Simulation summary

We ran r2SCAN+U on TlPb2PuBr8 (space group P2/m) and found that its formation enthalpy is -1.33 eV atom⁻¹. We ran r2SCAN+U+rVV10 on SrMn₅Cl₁₂ (space group C2/m, no. 12) and found that its net magnetization is 0.28 Bohr magnetons per atom. We ran r²SCAN on Ba3MgPtO6 (space group R-3c) and found that its avg. Bader vol. (Ba) is 22.6 Å3, its avg. Bader vol. (Mg) is 5.2 Å3, its avg. Bader vol. (Pt) is 12.3 Å3 and its avg. Bader vol. (O) is 14.0 Å3. When C₁₇H₁₆O₃S (space group P1̄, no. 2) is calculated with HSE06, the calculated band-gap energy is 3.86 eV. When Mg₂GeSe₄ (space group I4̄2m, no. 121) is calculated with r2SCAN+rVV10, the shear modulus G is 12.4 GPa, the elastic modulus is 33.0 GPa, the Poisson's ratio is 0.33, the density is 3.83 g cm⁻³, the bulk modulus of elasticity is 32.0 GPa and the A^U is 2.5. We ran the study of adsorption in HSE06 (starting from r2SCAN+rVV10's structures) on the zinc blende aluminum phosphide(1 1 0) surface and found that its HSE06 adsorption energy of H is 0.74 eV. When TiV2Cr (space group Immm) is calculated with r²SCAN, the net magnetization is 0.00 Bohr magnetons per atom. We ran PET-OMAD-S (machine-learned potential) on strontium sulfate (SrSO₄) (space group I4₁/amd, no. 141) and found that its K0 is 66 GPa. In experiments on SrSO4 (celestite, Pnma), the bulk modulus is 81.9 GPa (isotropic polycrystal average). When Pd2AuMg (space group P42/mmc) (+1% uniaxial strain along [110]) is calculated with rev-vdW-DF2, the N(E) within ~0.4 eV of EF is 0.310 states/eV per atom. When Sc₈PtZn₂ (space group C2/m, no. 12) is calculated with r²SCAN, the N(EF) is 0.85 per eV per atom. When BaRu4Sn6 (space group I-42m) is calculated with r²SCAN, the Ba 5p electron count per atom (filled states) is 5.9, the band center ε_5p − EF of occupied Ba states is -13.05 eV, the Ru 4d electron count per atom (filled states) is 7.6, the band center ε_4d − EF of occupied Ru states is -1.88 eV, the Sn 5s electron count per atom (filled states) is 1.5 and the band center ε_5s − EF of occupied Sn states is -7.10 eV. When C15H22O2 (space group C2) is calculated with r2SCAN+rVV10, the effective electron mass at 3° to the a* axis is 5.4 m₀, the electron effective mass me* along the b direction is 14 m₀ and the electron effective mass me* at 3° from c is 28 m₀. When Ge2SiAs3 (space group P-3m1) is calculated with anisotropic Eliashberg theory in PBEsol, the superconducting critical temperature Tc (anisotropic Migdal–Eliashberg) is 6.0 K. When SrAg₄In₆ (space group P6̄m2, no. 187) is calculated with r²SCAN, the elastic constant C11 is 75.5 GPa, the elastic constant C12 is 57.4 GPa, the elastic constant C13 is 45.6 GPa, the elastic constant C33 is 81.0 GPa and the elastic constant C44 is 19.0 GPa. When CrFe₂SnC (space group C2/m, no. 12) is calculated with r²SCAN, the worst-axis ρ0λ is 33.3 ×10⁻¹⁶ Ω m². We ran r²SCAN on CdNpMoO6 (space group P42nm) and found that its effective mass of electrons in the (001) plane is 8.0 m₀ and its me*[001] is 1.4 m₀. When AuSn₄As₃ (space group R3m, no. 160) is calculated with r2SCAN+rVV10, the reflectivity (450 nm) is 41 %, the reflectivity (550 nm) is 40 %, the reflectivity (633 nm) is 41 % and the reflectivity (650 nm) is 40 %. We ran r²SCAN on rhombohedral Sb (space group R-3m) and found that its lattice constant a is 4.343 Å, its c-axis lattice parameter is 11.62 Å, its density is 6.389 g cm⁻³, its average nearest-neighbor distance is 2.926 Å and its mean interatomic distance between antimony and its 6 nearest neighbouring atoms is 3.187 Å. As measured, it has a = 4.31, c = 11.279 Å (arsenic structure, 299 K, X-ray diffraction) and a density of 6.68 g/cm³ (grey, 293 K). We ran HSE06 on Ag₂ZrF₆ (space group P3̄1m, no. 162) and found that its lowest optical phonon frequency at Γ (imaginary shown as negative) is 31.12 cm^-1. We ran r2SCAN+rVV10 on SnAs2Te4 (space group R-3m) (remark: has imaginary modes) and found that its maximum imaginary frequency in the phonon spectrum (given as negative) is -51 cm^-1 and its phonon cut-off frequency ν_max is 188 cm^-1. We ran r²SCAN on Ca₂BiNbO₆ (space group Cmc2₁, no. 36) and found that its Frohlich constant for electrons is 3.33, its conduction-band polaron binding energy is 190 meV, its Fröhlich α (holes) is 7.31 and its average longitudinal optical (LO) phonon energy is 55 meV. When Cu₂InAlSeS₃ (space group P1, no. 1) is calculated with AMSET without the carriers' screening of phonons (r2SCAN's bands fitted to HSE06's, with spin-orbit coupling), the ratio of POP to total scattering rate for holes in the pristine crystal at T = 600 K is 95 %, the p-type power factor anisotropy at 600 K (AMSET, best-axis peak over worst-axis value at the same doping) is 1.1, the AMSET best-axis power factor S²σ at optimal hole doping at 600 K is 21.0 μW/(cm K²), the AMSET electrical conductivity at 600 K for a hole concentration of 10¹⁹ cm⁻³ is 14 S/cm and the hole mobility at p = 10¹⁹ cm⁻³ and 600 K (AMSET) is 8 cm² V⁻¹ s⁻¹. We ran r²SCAN on LaSi2 (space group P63mc) and found that its N(E) within ~0.2 eV of EF is 0.516 states/eV per atom, its isotropically averaged Drude plasma energy is 4.472 eV, its ab-plane unscreened plasma frequency is 4.826 eV, its unscreened plasma frequency along c is 3.664 eV, its direction-averaged resistivity scaling figure of merit (ρ0λ) is 15.38 10⁻¹⁶ Ω m² and its resistivity–mean free path product in the basal plane is 13.36 10⁻¹⁶ Ω m². When Ru₄RhPt₄ (space group I4/mmm, no. 139) is calculated with r²SCAN, the N(EF) including spin-orbit coupling is 0.93 per eV per atom and the cohesive energy per atom with spin-orbit coupling (SOC) is 5.61 eV atom⁻¹.